Crystal, Space group, Theory, La 5d orbital occupancy per atom, Mean energy of the filled lanthanum 5d states measured from the Fermi level [eV], La 4f orbital occupancy per atom, Mean energy of the filled lanthanum 4f states measured from the Fermi level [eV], Ag 4d orbital occupancy per atom, Mean energy of the filled silver 4d states measured from the Fermi level [eV]
LaMgAgGa, No. 216, r2SCAN, 2.7, -2.27, 0.2, -1.74, 9.8, -5.14